ScMo₅ (space group C2/m); r2SCAN meta-GGA; unscreened plasma energy of free electrons: 5.67 eV; least unscreened plasma energy over polarisations: 4.56 eV; lowest plasmon: 11.01 eV; plasmonic quality −ε1/ε2 at 633 nm: 0.06; sunlight absorbed by an opaque piece: 35 %; daylight through a 10 nm film: 14 %
ordered W₀.₅Mo₀.₅Cr (space group P4/mmm); r2SCAN meta-GGA; unscreened plasma energy of free electrons: 5.86 eV; least unscreened plasma energy over polarisations: 5.78 eV; lowest plasmon: 11.74 eV; sunlight absorbed by an opaque piece: 37 %; daylight through a 10 nm film: 11 %; width of hyperbolic range: 0.00 eV
CaPd₂Zn (space group R-3m); r2SCAN meta-GGA; unscreened plasma energy of free electrons: 5.87 eV; least unscreened plasma energy over polarisations: 4.47 eV; lowest plasmon: 7.12 eV; plasmonic quality −ε1/ε2 at 633 nm: 0.33; sunlight absorbed by an opaque piece: 36 %; daylight through a 10 nm film: 44 %
V₄Mo (space group R-3m); r2SCAN meta-GGA; unscreened plasma energy of free electrons: 5.30 eV; least unscreened plasma energy over polarisations: 4.97 eV; lowest plasmon: 10.82 eV; sunlight absorbed by an opaque piece: 35 %; daylight through a 10 nm film: 17 %; width of hyperbolic range: 0.00 eV